DFT results

[B3LYP] CsIO3 [R3m]: unit-cell volume (hexagonal axes) = 339.0 Å³, number of formula units Z = 3
[PBE] Co [Im-3m]: unit-cell volume = 22.25 Å³, number of atoms in the cell = 2
[LDA+U] GeO4Si [Cmmm]: unit-cell volume = 102.2 Å³, number of formula units Z = 2
[r²SCAN+D3(BJ)] WMoSTeSe2 [Cm]: unit-cell volume = 513.4 Å³, number of formula units Z = 4
[LDA] chalcopyrite CdGeP2: unit-cell volume (Z = 4) = 344.1 Å³, volume per atom = 21.51 Å³
[PET-OMat-S (machine-learned potential)] rock-salt AlSb: unit-cell volume (Z = 4) = 190.0 Å³
[EAM (force field)] Ta-Pd compound TaPd [Pm-3m]: unit-cell volume = 34.73 Å³, number of formula units Z = 1
[PBEsol] InNbO2 (indium niobium oxide) [R-3m]: unit-cell volume (hexagonal axes, Z = 3) = 169.5 Å³
[HSE06] 1T-TiS2 [P-3m1]: unit-cell volume = 65.79 Å³, number of formula units Z = 1
[PBEsol] C3N7SrYZr8 [P2/m]: unit-cell volume = 254.8 Å³, number of formula units Z = 1
[r²SCAN+rVV10] ScAlNb2N4 (scandium aluminum niobium nitride) [P-3m1]: unit-cell volume = 80.64 Å³, number of formula units Z = 1
[r²SCAN+rVV10] SnP15 (tin phosphide) [P-1]: unit-cell volume = 683.2 Å³, number of atoms in the cell = 32, volume per atom = 21.35 Å³
[PBEsol] Sr2ZrTiO6 (strontium zirconium titanium oxide) [P4/mmm]: unit-cell volume = 130.3 Å³, number of formula units Z = 1
[PET-OMat-S (machine-learned potential)] Mg-Zr-Ni compound MgZrNi4 [F-43m]: unit-cell volume = 320.9 Å³, number of atoms in the cell = 24
[rVV10] C16H11ITe [P1]: unit-cell volume (Z = 1) = 347.2 Å³
[r²SCANh] AgScSe2 (silver scandium selenide) [P3m1]: unit-cell volume = 95.36 Å³, number of atoms in the cell = 4, volume per atom = 23.84 Å³